MoNb2Zr (P4/mmm, no. 123) / DFT-PBEsol / volume of the conventional unit cell 71.75 Å³ / number of formula units Z 1
NaYMg30O32 (P4/mmm) / DFT (r2SCAN) / cell volume 611.8 Å³ / number of atoms in the cell 64 / volume per atom 9.560 Å³
magnesium germanium nitride (MgGeN2) (P3m1, no. 156) / PET-OMAD-S (machine-learned potential) / cell volume 47.94 Å³ / number of atoms in the cell 4
LaRh2Te2 (I4/mmm) / DFT (r2SCAN) / volume of the unit cell 228.6 Å³ / number of atoms in the cell 10